First-principles data

Calculations on a Vac$_{Mg}$ center in MgAl$_{2}$SiN$_{4}$ (I-42m) with r2SCAN with HSE06 band edges (remark: further charges may be stable) yield an E$_{ZPL}$ (electron capture, initial charge -1) of 1.94 eV, a relaxation energy E$_{rel}$ (electron capture, initial charge -1) of 0.74 eV, an average vibrational quantum for electron capture by a centre of charge -1 of 82 meV, a lower limit on the Huang–Rhys factor for electron capture by a center of charge -1 of 9.0, a classical barrier height E$_{b}$ for radiationless electron capture at defect charge -1 of 0.49 eV and a luminescence peak if a centre of charge -1 captures an electron radiatively of 1.20 eV.

With HSE06, we obtain for a Mn$_{Si}$ center in alpha-Si$_{3}$N$_{4}$ (P31c) (site 6c at 0.08 0.51 0) (remark: further charges may be stable) a zero-phonon line for hole capture in charge state -2 of 3.29 eV, a Franck–Condon shift for hole capture at charge -2 of 0.86 eV, an average phonon energy for hole capture in charge state -2 of 95 meV, a lower bound on the electron–phonon coupling strength (Huang–Rhys S) for hole capture at defect charge -2 of 9.1, a classical energy barrier for hole capture by multiphonon emission at charge -2 of 1.73 eV and a PL peak position for radiative hole capture by the -2 charge state of 2.43 eV.

Calculations on a N$_{Te}$ center in CoGeTe (Pbca) with r2SCAN with HSE06 band edges yield an E$_{ZPL}$ (electron capture, initial charge 0) of 0.46 eV, a relaxation energy E$_{rel}$ (electron capture, initial charge 0) of 0.53 eV, an average vibrational quantum for electron capture by a centre of charge 0 of 15 meV, a lower limit on the Huang–Rhys factor for electron capture by a center of charge 0 of 35.8 and a classical barrier height E$_{b}$ for radiationless electron capture at defect charge 0 of 0.00 eV.

Calculations on interstitial Sb in WSb2O6 (P-1) with r2SCAN with HSE06 band edges (remark: further charges may be stable) yield an E$_{ZPL}$ (electron capture, initial charge +5) of 1.52 eV and a relaxation energy E$_{rel}$ (electron capture, initial charge +5) of 1.06 eV.